When MgNiGa2 in Cmcm, orthorhombic is calculated with r2SCAN, the cell volume V (16 atoms) is 243.8 Å³.
We ran r2SCAN on YAgGe in P6_3mc, hexagonal and found that its unit cell volume is 126.4 Å³ and its number of atoms in the cell is 6.
When SrCuInS3 in Cmcm, orthorhombic is calculated with PET-OMat-S (machine-learned potential), the conventional cell volume (24 atoms) is 508.6 Å³ and the volume per atom is 21.19 Å³.
We ran r2SCAN on LiBi2SbO6 in P2_1/c, monoclinic and found that its cell volume (Z = 2) is 256.2 Å³.
When c-Zr3N4 is calculated with vdW-DF3-opt2, the conventional cell volume is 306.3 Å³ and the number of atoms in the cell is 28.
When BeInAlSe3S in P1, triclinic is calculated with HSE06, the cell volume (7 atoms) is 163.7 Å³.
When YCl3 in C2/m is calculated with PET-OMat (a learned potential that was trained on PBE), at its own relaxed structure and not DFT's, the unit cell volume is 572.5 Å³ and the number of atoms in the cell is 16.
We ran PBEsol on HfZr2S6 in P-3m1, trigonal and found that its cell volume is 165.4 Å³ and its number of atoms in the cell is 9.